Formula & Symmetry & Functional & Formation energy per atom [eV per atom] & experimental value \\
\hline
Sc2Pd5Bi3 & No. 12 & r²SCAN+rVV10 & -0.62 & - \\
TiRuCoP2 & No. 119 & PBEsol & -0.77 & - \\
PuCCl & No. 12 & r²SCAN+rVV10 & -1.34 & - \\
MgAg3Al2 & No. 123 & r²SCAN & -0.06 & - \\
Ti3Te2Se & No. 155 & PBEsol & -0.85 & - \\
BaFeSi4O10 & P4/ncc & r²SCAN+U & -3.00 & - \\
ScAuAg & I4mm & PBEsol & -0.63 & - \\
NaH & Fm-3m & MS2 & -0.30 & formation enthalpy -56.6 kJ/mol (NaCl type, 298 K) \\